DFT results

Q: What does r2SCAN with HSE06 band edges give for beryllium replacing aluminum (Be_Al) in calcium titanate-type MgAl₂O₄ (growth conditions giving the lowest defect formation energy) (remark: further charges may be stable)?
A: The charge-state +1 formation energy (EF at the VB maximum) is 3.25 eV, the charge-state 0 formation energy (EF at the VB maximum) is 2.79 eV and the charge-state -1 formation energy (EF at the VB maximum) is 4.67 eV.

Task: estimate the DFT (r2SCAN) result for ScAuAl₄Ge₂ (space group R-3m, rhombohedral).
Answer: per-atom electron population of the occupied Sc(3d) states 1.8, occupied Sc 3d band center relative to the Fermi level -2.51 eV, per-atom electron population of the occupied Au(5d) states 9.5, occupied Au 5d band center relative to the Fermi level -6.95 eV, per-atom electron population of the occupied Al(3p) states 2.1 and occupied Al 3p band center relative to the Fermi level -4.66 eV

Task: estimate the DFT (r2SCAN) result for Ca₂Pt₆B (space group Fm-3m, cubic) (remark: with spin-orbit coupling).
Answer: energy relative to the most stable decomposition products 41 meV per atom

Task: estimate the DFT (r2SCAN) result for La₂Mg₁₆Al (space group R3m, rhombohedral).
Answer: resistivity–mean free path product along the worst axis 36.7 ×10⁻¹⁶ Ω m²